formula, symmetry, case, theory, remark, surface energy per unit area [J/m^2]
Fe3Pt4Ga, P4/mmm, (113) surface, DFT-r2SCAN, -, 1.71
NiGa4, "I4/mmm, No. 139", "(001)-oriented surface, spin polarization neglected", DFT-r2SCAN, -, 0.71
Ba2MgAu6Si, "R-3m, No. 166", "(10-10)-oriented surface, 7.8 Å thick film", DFT-HSE06, doubtful: it includes the strain energy of another functional's geometry, 0.60
tantalum diboride (TaB2), "I41/amd, No. 141", "(100)-oriented surface, 9.5 Å thick film", r2SCAN+D3(BJ)+SOC, doubtful: it includes the strain energy of another functional's geometry, 2.98
Zn2InSbO6, "R3, No. 146", (0001)-oriented surface, DFT-r2SCAN, may be polar, 1.43
Tl4S3, P21/c, "(110) surface, ending in 3 Tl over TlS2", r2SCAN+rVV10, -, 0.30
Sr2Mg3Cu2, "C2/m, No. 12", "(20-1)-oriented surface, terminated by a half-occupied layer of Sr, with Mg beneath", DFT-r2SCAN, -, 0.70
double perovskite Ba2NiMoO6, -, (110)-oriented surface, r2SCAN+U, -, 1.02
Ni2FeO2(BO3), Pbam, "(111) surface, ending in FeO (out of FeO2B) over O, OB (out of FeO2B) and Ni2O4", r2SCAN+U, -, 1.36
BPH6, "R3, No. 146", (3-2-12)-oriented surface, r2SCAN+rVV10, -, 0.34
Sc3NiSi3, "C2/m, No. 12", "(001)-oriented surface, ScSi-terminated, with Sc beneath", DFT-r2SCAN, -, 1.54
NbRhGe, "F-43m, No. 216", (110)-oriented surface, r2SCAN+rVV10, -, 2.65
NbNiB, "Cmcm, No. 63", "(010)-oriented surface, Ni-terminated, with Nb beneath", DFT-r2SCAN, -, 2.96
Co6RhPt, "P4/mmm, No. 123", (111)-oriented surface, DFT-r2SCAN, -, 2.35
BiInTe, "Pnma, No. 62", "(001)-oriented surface, Te-terminated, with Bi, In and Te beneath", r2SCAN+rVV10, -, 0.40
Cr2Mn, "P-3m1, No. 164", (10-10)-oriented surface, r2SCAN+rVV10, -, 2.22
CaPtCuGa2, "P4/nmm, No. 129", "(100)-oriented surface, 6.4 Å thick film", r2SCAN+SOC, doubtful: it includes the strain energy of another functional's geometry, 1.11
Mg2SnGeP4, "I-4, No. 82", (102)-oriented surface, r2SCAN+rVV10, -, 0.95
Fe2Se3S, "Pmn21, No. 31", "(010)-oriented surface, spin polarization neglected", r2SCAN+rVV10, -, 1.65
HfVP, "Pnma, No. 62", "(001)-oriented surface, Hf-terminated, with P beneath", DFT-r2SCAN, -, 2.45
Ti3Co, "Imm2, No. 44", "(100)-oriented surface, 7.1 Å thick film", DFT-PBEsol, -, 2.30
YAl, "Cmcm, No. 63", "(001)-oriented surface, 11.0 Å thick film", rev-vdW-DF2, doubtful: it includes the strain energy of another functional's geometry, 1.26
half-Heusler VRuSb, -, (100)-oriented surface, DFT-r2SCAN, -, 1.94
SrAu2, "Imma, No. 74", "(011)-oriented surface, Au-terminated, with SrAu beneath", DFT-r2SCAN, -, 0.64